SevenNet-0+D3(BJ) (machine-learned potential) gives orthorhombic SnGe₂O₆ in C222 a volume of the conventional unit cell of 330.7 Å³ and a number of formula units Z of 2.
LDA predicts that monoclinic SnMgO₃ in P2₁/m has a volume of the conventional unit cell (Z = 2) of 128.4 Å³.
PBE predicts that orthorhombic Ni₂PdPt₃Fe₂ in Pmm2 has a volume of the conventional unit cell (Z = 1) of 109.6 Å³.
PBEsol gives orthorhombic Ga₂AlPBi₂ in Imm2 a volume of the conventional unit cell of 329.4 Å³ and a number of atoms in the cell of 12.
PBEsol gives tetragonal CrInFBr₂ in P4/mmm a volume of the conventional unit cell (Z = 1) of 111.8 Å³ and a volume per atom of 22.36 Å³.
PBEsol predicts that CdAg5In2 in I4/mmm has a volume of the conventional unit cell (Z = 2) of 291.6 Å³ and a volume per atom of 18.22 Å³.
r2SCAN predicts that Pa2InC in P63/mmc has a volume of the conventional unit cell of 168.9 Å³ and a number of formula units Z of 2.
LDA gives tetragonal Ga₃AuLa in I4̄m2 a volume of the conventional unit cell of 192.3 Å³ and a number of formula units Z of 2.
PBEsol gives RuCo2NiSi8 in P4/mmm a volume of the conventional unit cell of 158.1 Å³ and a number of atoms in the cell of 12.
r2SCAN predicts that rhombohedral In₃Al₄P₄Bi₃ in R3m has a volume of the conventional unit cell (hexagonal axes, Z = 3) of 1153 Å³.
PET-OMAD-S (machine-learned potential) gives Al6P2As3Sb in Cm a volume of the conventional unit cell (24 atoms) of 550.1 Å³.
r2SCAN gives trigonal Ga₈N₅P₃ in P3m1 a volume of the conventional unit cell of 230.0 Å³ and a number of atoms in the cell of 16.